DFT results

Task: estimate the DFT-r2SCAN result for Ca4LaIn5 [P4/mmm].
Answer: number of electrons in occupied 5d states per La atom 2.2, normalized first moment of the occupied La 5d projected density of states about EF -1.76 eV, number of electrons in occupied 4f states per La atom 0.1, normalized first moment of the occupied La 4f projected density of states about EF -0.96 eV, number of electrons in occupied 5s states per In atom 1.5 and normalized first moment of the occupied In 5s projected density of states about EF -5.31 eV

Task: estimate the DFT-r2SCAN result for Sr5Ga2 [Ibam].
Answer: number of electrons in occupied 4s states per Ga atom 1.7, normalized first moment of the occupied Ga 4s projected density of states about EF -5.47 eV, number of electrons in occupied 4p states per Ga atom 3.7 and normalized first moment of the occupied Ga 4p projected density of states about EF -0.82 eV

Task: estimate the DFT-r2SCAN result for Y2CuAu3Ga4 intermetallic [P-4m2, tetragonal].
Answer: number of electrons in occupied 4s states per Ga atom 1.2, normalized first moment of the occupied Ga 4s projected density of states about EF -6.86 eV, number of electrons in occupied 4p states per Ga atom 2.5 and normalized first moment of the occupied Ga 4p projected density of states about EF -3.28 eV

Task: estimate the DFT-r2SCAN result for Hf2ZrInN [P4/mmm].
Answer: number of electrons in occupied 5p states per In atom 2.4, normalized first moment of the occupied In 5p projected density of states about EF -2.85 eV, number of electrons in occupied 2p states per N atom 4.0 and normalized first moment of the occupied N 2p projected density of states about EF -5.46 eV

Q: What does DFT-r2SCAN give for palladium arsenide (PdAs4) [P21/c, monoclinic]?
A: The number of electrons in occupied 4d states per Pd atom is 9.1, the normalized first moment of the occupied Pd 4d projected density of states about EF is -3.76 eV, the number of electrons in occupied 4s states per As atom is 1.7, the normalized first moment of the occupied As 4s projected density of states about EF is -11.36 eV, the number of electrons in occupied 4p states per As atom is 3.3 and the normalized first moment of the occupied As 4p projected density of states about EF is -4.15 eV.

Task: estimate the DFT-r2SCAN result for calcium lanthanum germanide (Ca3La3Ge4) [Amm2, orthorhombic].
Answer: number of electrons in occupied 4p states per Ge atom 3.3 and normalized first moment of the occupied Ge 4p projected density of states about EF -1.72 eV

Task: estimate the DFT-r2SCAN result for Sc2NiZn3 intermetallic [R-3m, rhombohedral].
Answer: number of electrons in occupied 3d states per Sc atom 2.1, normalized first moment of the occupied Sc 3d projected density of states about EF -1.66 eV, number of electrons in occupied 3d states per Ni atom 8.9, normalized first moment of the occupied Ni 3d projected density of states about EF -1.81 eV, number of electrons in occupied 3d states per Zn atom 9.9 and normalized first moment of the occupied Zn 3d projected density of states about EF -7.36 eV

Q: What does DFT-r2SCAN give for Ti2Ta5Nb5 [C2/m]?
A: The number of electrons in occupied 3d states per Ti atom is 2.8, the normalized first moment of the occupied Ti 3d projected density of states about EF is -1.19 eV, the number of electrons in occupied 5d states per Ta atom is 4.0, the normalized first moment of the occupied Ta 5d projected density of states about EF is -1.69 eV, the number of electrons in occupied 4d states per Nb atom is 4.4 and the normalized first moment of the occupied Nb 4d projected density of states about EF is -1.67 eV.

Q: What does DFT-r2SCAN give for Y2NiAl7 [I41md]?
A: The number of electrons in occupied 4d states per Y atom is 2.2, the normalized first moment of the occupied Y 4d projected density of states about EF is -2.39 eV, the number of electrons in occupied 3d states per Ni atom is 9.0, the normalized first moment of the occupied Ni 3d projected density of states about EF is -2.32 eV, the number of electrons in occupied 3p states per Al atom is 2.3 and the normalized first moment of the occupied Al 3p projected density of states about EF is -3.56 eV.

Task: estimate the DFT-r2SCAN result for scandium hafnium titanium nitride (Sc4Hf3TiN8) [R-3m, rhombohedral].
Answer: number of electrons in occupied 3d states per Sc atom 1.5, normalized first moment of the occupied Sc 3d projected density of states about EF -4.16 eV, number of electrons in occupied 5d states per Hf atom 2.2, normalized first moment of the occupied Hf 5d projected density of states about EF -4.89 eV, number of electrons in occupied 3d states per Ti atom 2.4 and normalized first moment of the occupied Ti 3d projected density of states about EF -3.55 eV

Q: What does r²SCAN+rVV10 give for FrAsS3 [Immm, orthorhombic]?
A: The number of electrons in occupied 4s states per As atom is 1.4, the barycentre of the filled part of the As 4s band referenced to the valence band edge Ev is -12.68 eV, the number of electrons in occupied 4p states per As atom is 2.8, the number of electrons in occupied 3p states per S atom is 4.6 and the barycentre of the filled part of the S 3p band referenced to the valence band edge Ev is -1.70 eV.

Q: What does DFT-r2SCAN give for tantalum cobalt germanide (TaCoGe) [F-43m, cubic]?
A: The number of electrons in occupied 5d states per Ta atom is 3.9, the barycentre of the filled part of the Ta 5d band referenced to the valence band edge Ev is -2.14 eV, the number of electrons in occupied 3d states per Co atom is 7.9, the barycentre of the filled part of the Co 3d band referenced to the valence band edge Ev is -1.65 eV, the number of electrons in occupied 4s states per Ge atom is 1.3 and the barycentre of the filled part of the Ge 4s band referenced to the valence band edge Ev is -8.94 eV.

Task: estimate the DFT-r2SCAN result for calcium silver gallium fluoride (Ca2AgGaF8) [Cmmm, orthorhombic].
Answer: number of electrons in occupied 4d states per Ag atom 9.9, barycentre of the filled part of the Ag 4d band referenced to the valence band edge Ev -1.16 eV, number of electrons in occupied 4s states per Ga atom 0.4, barycentre of the filled part of the Ga 4s band referenced to the valence band edge Ev -7.82 eV, number of electrons in occupied 4p states per Ga atom 0.5 and barycentre of the filled part of the Ga 4p band referenced to the valence band edge Ev -5.96 eV

Task: estimate the DFT-r2SCAN result for Mn3Pd7Cu2 intermetallic [Fmmm, orthorhombic].
Answer: number of electrons in occupied 3d states per Mn atom 5.4, normalized first moment of the occupied Mn 3d projected density of states about EF -3.12 eV, number of electrons in occupied 4d states per Pd atom 9.4, normalized first moment of the occupied Pd 4d projected density of states about EF -2.81 eV, number of electrons in occupied 3d states per Cu atom 9.8 and normalized first moment of the occupied Cu 3d projected density of states about EF -2.30 eV

Task: estimate the r²SCAN+U result for LiCdPuO5 [C2/c].
Answer: number of electrons in occupied 2p states per O atom 4.6 and barycentre of the filled part of the O 2p band referenced to the valence band edge Ev -2.19 eV

Task: estimate the DFT-r2SCAN result for LaIr2Al10 [Cmcm].
Answer: number of electrons in occupied 5d states per La atom 2.6, normalized first moment of the occupied La 5d projected density of states about EF -3.14 eV, number of electrons in occupied 4f states per La atom 0.2, normalized first moment of the occupied La 4f projected density of states about EF -2.03 eV, number of electrons in occupied 5d states per Ir atom 8.2 and normalized first moment of the occupied Ir 5d projected density of states about EF -4.04 eV

Q: What does r²SCAN+U give for Na2FeAtO6 [P21/c, monoclinic]?
A: The number of electrons in occupied 3d states per Fe atom is 5.6, the barycentre of the filled part of the Fe 3d band referenced to the valence band edge Ev is -5.65 eV, the number of electrons in occupied 6p states per At atom is 1.5, the barycentre of the filled part of the At 6p band referenced to the valence band edge Ev is -5.79 eV, the number of electrons in occupied 2p states per O atom is 5.0 and the barycentre of the filled part of the O 2p band referenced to the valence band edge Ev is -2.10 eV.

Q: What does DFT-r2SCAN give for SrPd4AlSn2 [R-3m]?
A: The number of electrons in occupied 4d states per Pd atom is 9.4, the normalized first moment of the occupied Pd 4d projected density of states about EF is -3.39 eV, the number of electrons in occupied 3p states per Al atom is 2.0, the normalized first moment of the occupied Al 3p projected density of states about EF is -4.27 eV, the number of electrons in occupied 5s states per Sn atom is 1.4 and the normalized first moment of the occupied Sn 5s projected density of states about EF is -7.79 eV.

Task: estimate the DFT-r2SCAN result for Pd6Te [R-3m].
Answer: number of electrons in occupied 4d states per Pd atom 9.3, normalized first moment of the occupied Pd 4d projected density of states about EF -2.58 eV, number of electrons in occupied 5s states per Te atom 1.7, normalized first moment of the occupied Te 5s projected density of states about EF -12.73 eV, number of electrons in occupied 5p states per Te atom 3.8 and normalized first moment of the occupied Te 5p projected density of states about EF -5.48 eV

Q: What does DFT-r2SCAN give for Ta4CP2 [P-62m]?
A: The number of electrons in occupied 5d states per Ta atom is 4.1, the normalized first moment of the occupied Ta 5d projected density of states about EF is -3.66 eV, the number of electrons in occupied 2p states per C atom is 3.3, the normalized first moment of the occupied C 2p projected density of states about EF is -5.24 eV, the number of electrons in occupied 3p states per P atom is 3.6 and the normalized first moment of the occupied P 3p projected density of states about EF is -5.29 eV.

Task: estimate the DFT-r2SCAN result for K2ZnPH [P21/m, monoclinic].
Answer: number of electrons in occupied 1s states per H atom 1.6 and barycentre of the filled part of the H 1s band referenced to the valence band edge Ev -3.40 eV

Task: estimate the DFT-r2SCAN result for InHfSbO6 [P-31c, trigonal].
Answer: number of electrons in occupied 5s states per In atom 0.5, barycentre of the filled part of the In 5s band referenced to the valence band edge Ev -4.96 eV, number of electrons in occupied 5p states per In atom 0.7, barycentre of the filled part of the In 5p band referenced to the valence band edge Ev -3.30 eV, number of electrons in occupied 5d states per Hf atom 1.6 and barycentre of the filled part of the Hf 5d band referenced to the valence band edge Ev -3.01 eV

Task: estimate the DFT-r2SCAN result for FePd6In intermetallic [P4/mmm, tetragonal].
Answer: number of electrons in occupied 5p states per In atom 1.9 and normalized first moment of the occupied In 5p projected density of states about EF -3.70 eV

Task: estimate the DFT-r2SCAN result for manganese gallium germanide (MnGaGe) [P4/nmm, tetragonal].
Answer: number of electrons in occupied 4s states per Ge atom 1.4, normalized first moment of the occupied Ge 4s projected density of states about EF -8.84 eV, number of electrons in occupied 4p states per Ge atom 2.9 and normalized first moment of the occupied Ge 4p projected density of states about EF -3.65 eV

Task: estimate the DFT-r2SCAN result for sodium barium tantalum oxide (Na2BaTa2O7) [I4/mmm, tetragonal].
Answer: number of electrons in occupied 5p states per Ba atom 5.9, barycentre of the filled part of the Ba 5p band referenced to the valence band edge Ev -10.18 eV, number of electrons in occupied 5d states per Ta atom 2.4, barycentre of the filled part of the Ta 5d band referenced to the valence band edge Ev -3.64 eV, number of electrons in occupied 2p states per O atom 5.0 and barycentre of the filled part of the O 2p band referenced to the valence band edge Ev -2.21 eV

Task: estimate the r²SCAN+rVV10 result for As10Te3 [R-3m, rhombohedral].
Answer: number of electrons in occupied 5p states per Te atom 4.0 and normalized first moment of the occupied Te 5p projected density of states about EF -3.50 eV

Q: What does r²SCAN+rVV10 give for cesium rubidium tin antimonide (CsRbSn2Sb2) [P3m1, trigonal]?
A: The number of electrons in occupied 5p states per Sn atom is 2.6, the barycentre of the filled part of the Sn 5p band referenced to the valence band edge Ev is -2.57 eV, the number of electrons in occupied 5s states per Sb atom is 1.7, the barycentre of the filled part of the Sb 5s band referenced to the valence band edge Ev is -9.21 eV, the number of electrons in occupied 5p states per Sb atom is 3.7 and the barycentre of the filled part of the Sb 5p band referenced to the valence band edge Ev is -2.49 eV.

Task: estimate the r²SCAN+rVV10 result for Na3LaPu2Te6 [C2/m].
Answer: number of electrons in occupied 5s states per Te atom 1.7, barycentre of the filled part of the Te 5s band referenced to the valence band edge Ev -10.55 eV, number of electrons in occupied 5p states per Te atom 4.6 and barycentre of the filled part of the Te 5p band referenced to the valence band edge Ev -2.14 eV

Q: What does r²SCAN+U give for Ag2Ni2SbO6 [C2/m, monoclinic]?
A: The number of electrons in occupied 5p states per Sb atom is 1.0, the normalized first moment of the occupied Sb 5p projected density of states about EF is -5.44 eV, the number of electrons in occupied 2p states per O atom is 5.1 and the normalized first moment of the occupied O 2p projected density of states about EF is -3.58 eV.

Task: estimate the DFT-r2SCAN result for iridium sulfide (Ir2S3) [Pbcn, orthorhombic].
Answer: number of electrons in occupied 5d states per Ir atom 7.6, barycentre of the filled part of the Ir 5d band referenced to the valence band edge Ev -3.17 eV, number of electrons in occupied 3p states per S atom 4.4 and barycentre of the filled part of the S 3p band referenced to the valence band edge Ev -4.89 eV

Q: What does r²SCAN+rVV10 give for C12H13CuNO3 [P-1, triclinic]?
A: The number of electrons in occupied 2p states per N atom is 3.6, the barycentre of the filled part of the N 2p band referenced to the valence band edge Ev is -4.96 eV, the number of electrons in occupied 1s states per H atom is 0.7, the barycentre of the filled part of the H 1s band referenced to the valence band edge Ev is -5.95 eV, the number of electrons in occupied 3d states per Cu atom is 9.2 and the barycentre of the filled part of the Cu 3d band referenced to the valence band edge Ev is -2.17 eV.

Q: What does r²SCAN+rVV10 give for C5H9N2O8Tm [C2221, orthorhombic]?
A: The number of electrons in occupied 2p states per C atom is 2.0, the barycentre of the filled part of the C 2p band referenced to the valence band edge Ev is -5.56 eV, the number of electrons in occupied 2p states per O atom is 4.7 and the barycentre of the filled part of the O 2p band referenced to the valence band edge Ev is -2.65 eV.